Calculated properties

## RbLi3S2 [C2/m]
PET-MAD-S 1.6 (machine-learned potential) results
volume of the unit cell: 499.3 Å³
number of formula units Z: 4

## CsCl-type MgSc
LDA results
unit-cell volume: 43.20 Å³
number of formula units Z: 1